Computed values

compound, space group, system, functional, solution energy of Mg [eV], heat of solution of magnesium at its solubility limit [eV], lattice volume change per dissolved magnesium atom [Å³]
FeCo3B4, Pm, dilute Mg solute, r2SCAN meta-GGA, 0.74, 1.10, 3.7